Crystal & Space group & Case & Method & Remark & Result \\
\hline
Pu$_{2}$C$_{3}$ & I$\bar{4}$3d, no. 220 & - & DFT-r2SCAN & - & elastic constant C$_{11}$ 218 GPa; elastic constant C$_{12}$ 63.5 GPa; elastic constant C$_{44}$ 81.1 GPa \\
Cu$_{2}$ZnSnSe$_{2}$S$_{2}$ & Cmm2, no. 35 & - & DFT-PBEsol & - & D(E) averaged from about 0.4 eV below to about 0.4 eV above E$_{F}$ 0.183 states/eV per atom; G$_{Hill}$ 27.24 GPa; Young's modulus (Voigt–Reuss–Hill average) 72.65 GPa; Γ-point frequency of the computational cell's topmost phonon branch 304.1 cm^-1; mixing energy relative to Cu$_{2}$ZnSnS$_{4}$ and Cu$_{2}$ZnSnSe$_{4}$ in the P$\bar{4}$2m structure 6.418 meV atom⁻¹; ν (Hill average) 0.334 \\
CaBi2O4 & Fdd2 & (110) surface, 8.2 Å film & DFT-PBEsol & - & surface ionization potential 4.03 eV \\
Ca$_{2}$Zn$_{4}$Al$_{3}$ & Cmce, no. 64 & - & DFT-r2SCAN & - & maximum ρλ over the transport axes 28.4 ×10⁻¹⁶ Ω m² \\
MgNi$_{2}$Al & P6$_{3}$/mmc, no. 194 & - & PBEsol+SOC & - & D(E) averaged from about 0.2 eV below to about 0.2 eV above E$_{F}$ 0.569 states/eV per atom \\
BaYAuTe2Se & Cmcm & - & r²SCAN+rVV10 & - & Au–Se nearest-neighbor distance 2.68 angstrom; Au–Te nearest-neighbor distance 2.74 angstrom; Y–Se nearest-neighbor distance 2.94 angstrom; Ba–Se nearest-neighbor distance 3.29 angstrom \\
Al3TeSe2 & C2/m & - & PET-OMat-S+D3(BJ) (machine-learned potential) & - & minimum optical phonon frequency ω$_{min}$ at the Γ point (imaginary modes negative) 47.07 cm^-1 \\
BiMnO2Cl & P21/m & - & r²SCAN+U+rVV10 shifted to the HSE06 gap & - & principal refractive index at 589 nm (axis close to the bc-plane normal) 2.10; RI at 589 nm (along b) 2.16; refractive index at 589 nm at 7° to the c axis 2.19 \\
K3Np2O5F2 & I4/mmm & - & DFT-r2SCAN & - & total spin magnetic moment with spin-orbit coupling 4.71 μB per formula unit \\
BaSrLa$_{2}$Ir & P4/mmm, no. 123 & - & DFT-r2SCAN & - & cell volume per atom 40.8 A^3/atom \\
RuTa$_{2}$O$_{7}$F & Cmmm, no. 65 & - & DFT-r2SCAN & - & T$_{MF}$ 748 K; Weiss temperature -563 K; energy span of the magnon dispersion 190 meV; maximum spin-wave velocity 110 km/s; lowest magnon propagation speed 3.3 km/s \\
Bi$_{6}$GaO$_{12}$ & R$\bar{3}$, no. 148 & - & r²SCAN, with independent particles & - & 365 nm k value of the film 0.47; 365 nm refractive index (RI) of the film 2.74 \\
Hf2ON2 & P1 & Tb on Hf's site, site 1a at 0.53 0.76 0.72, in the growth that favours it most & r²SCAN with HSE06 band edges & further charges may be stable & defect formation energy at the valence band maximum (q = -1) 3.15 eV \\
Mg$_{2}$InCr$_{3}$S$_{8}$ & R$\bar{3}$m, no. 166 & evaluated at temperature T = 600 K & DFT-r2SCAN & - & wavenumber below which vibrational modes carry 50% of the heat current 52 cm^-1; wavenumber below which vibrational modes carry 90% of the heat current 157 cm^-1 \\
As2Te2S & P-1 & at 600 K & r²SCAN+rVV10 & - & third- to second-order force ratio F$_{3}$/F$_{2}$ in percent at classical thermal displacements 27; percent of heat-carrying phonon scattering due to four-phonon processes 19; coherence contribution to lattice thermal conductivity in percent 18 \\
Ba$_{4}$SrIn$_{6}$ & P$\bar{6}$m2, no. 187 & neutral nitrogen interstitial, 33-atom simulation cell, with respect to the elemental phases & DFT-HSE06 & doubtful: it includes the strain energy of another functional's geometry & energy of formation -0.25 eV \\
Sr$_{3}$Pt$_{2}$Ga$_{3}$ & Cmcm, no. 63 & - & DFT-r2SCAN & - & PDOS(E$_{F}$) of strontium 4d orbitals per eV per atom of Sr 0.37; PDOS(E$_{F}$) of platinum 5d orbitals per eV per atom of Pt 0.23; PDOS(E$_{F}$) of gallium 4s orbitals per eV per atom of Ga 0.038; PDOS(E$_{F}$) of gallium 4p orbitals per eV per atom of Ga 0.69 \\
MnPo & P4/nmm, no. 129 & - & r²SCANh & - & maximum on-site magnetic moment 4.46 Bohr magnetons; magnetisation μ$_{0M}$ 0.00 T; energy gain of the FM state over the most stable alternative spin configuration -215 meV per magnetic atom \\
Ba$_{2}$Pt$_{3}$AuSn$_{4}$ & P$\bar{4}$m2, no. 115 & - & DFT-r2SCAN & - & ΔE$_{f}$ -0.81 eV per atom \\
H2I3 & Fdd2 & - & r²SCAN+rVV10 & - & volume-normalised absorption cross-section of a small spherical particle in water over 400–700 nm 1.6 μm²/μm³; volume-normalised absorption cross-section of a small spherical particle in water over 700–1350 nm 20 μm²/μm³ \\
alpha′-Ga$_{2}$S$_{3}$ & Cc, no. 9 & n-type conduction & r²SCAN with spin–orbit coupling & - & absolute Seebeck coefficient S(T = 600 K) at doping level N = 1e+18 cm⁻³ -431 μV/K; absolute Seebeck coefficient S(T = 600 K) at doping level N = 1e+19 cm⁻³ -239 μV/K; absolute Seebeck coefficient S(T = 600 K) at doping level N = 1e+20 cm⁻³ -96 μV/K; absolute Seebeck coefficient S(T = 600 K) at doping level N = 1e+21 cm⁻³ -91 μV/K \\
Ag$_{2}$MgGeSe$_{4}$ & I$\bar{4}$, no. 82 & - & r²SCAN and r²SCAN+rVV10 & - & total (electronic + ionic) dielectric constant 9.7 \\
Sr2Mn2Sb2O & P63/mmc & - & r²SCAN+rVV10 & - & cell volume per atom 24.7 A^3/atom \\
C4H20MnN4O18V6 & P-1 & (001) surface, ending in O (out of V2OH) over V, half a plane of O, O, OH, OH2, CH, V2H (out of V2OH) and CNH, from the bulk band edges & DFT-HSE06 & - & surface EA 5.61 eV \\